{"compound": "Pt4S3Se5", "space_group": "No. 156", "method": "rev-vdW-DF2", "cell volume V [Å³]": 235.7, "number of formula units Z": 1}
{"compound": "WNa2Br6", "space_group": "No. 225", "method": "MACE-MPA-0 (machine-learned potential)", "volume of the unit cell (36 atoms) [Å³]": 1162}
{"compound": "Au2ThGe2", "space_group": "No. 129", "method": "DFT-r2SCAN", "unit-cell volume (10 atoms) [Å³]": 206.0}
{"compound": "WMg2O5", "space_group": "No. 63", "method": "DFT-PBEsol", "unit cell volume (Z = 4) [Å³]": 385.0}
{"compound": "Zn6Zr2La", "space_group": "No. 191", "method": "DFT-r2SCAN", "unit cell volume [Å³]": 171.5, "number of formula units Z": 1}
{"compound": "AuK2P", "space_group": "No. 63", "method": "DFT-r2SCAN", "cell volume [Å³]": 448.2, "number of formula units Z": 4}
{"compound": "TaLi2O3", "space_group": "No. 63", "method": "DFT-r2SCAN", "cell volume [Å³]": 1322, "number of formula units Z": 24}
{"compound": "AlVTa", "space_group": "No. 38", "method": "DFT-r2SCAN", "unit cell volume (Z = 8) [Å³]": 368.6}